[r2SCAN with HSE06 band edges] Ti3PbO7 in #11, O monovacancy, crystallographic site 2e at (0.83, 0.25, 0.94), synthesis conditions most favoring the defect (remark: further charges may be stable): formation energy with the Fermi level at midgap = 0.01 eV